Simulation summary

formula; functional; vibrational frequency with the highest IR intensity [cm⁻¹]; IIR of the strongest band [km/mol]; ΣI_IR [km/mol]; ωLO,max [cm⁻¹]
alpha-CsSO2F; r²SCAN; 1175; 672; 1480; 1231